Calculated properties

Within r2SCAN, a pair made of scandium incorporated on the silicon sublattice and nitrogen incorporated on the carbon sublattice in 4H-SiC [P63mc] is found to have an association energy for (N_C–Sc_Si)⁰ from N_C⁺ + Sc_Si⁻ (> 0 is attractive) of 1.44 eV.

Y2Ni3ZnSn4 [P-4m2] was studied in r2SCAN, where its DOS at the Fermi level equals 0.36 per eV per atom.

Al2BiSbTe4 [P2/m] was studied in MS2, where its V/N equals 26.8 Å^3/atom.

Pu2Tc2Ge2C [C2/m] was studied in r2SCAN, where its V/N equals 18.1 Å^3/atom.